First-principles data

At the DFT-PBEsol level, antiperovskite Ca3PbO (Pm-3m) shows a unit cell volume (Z = 1) of 110.4 Å³.
At the DFT (r2SCAN) level, face-centered cubic gold shows a unit-cell volume of 70.16 Å³, a number of atoms in the cell of 4 and a volume per atom of 17.54 Å³.
According to HISS, LaRhIn₂ (#63) has a unit cell volume of 367.7 Å³ and a number of atoms in the cell of 16.
At the r2SCAN+U level, KCuHfF₇ (#63) shows a cell volume V of 1056 Å³ and a number of formula units Z of 8.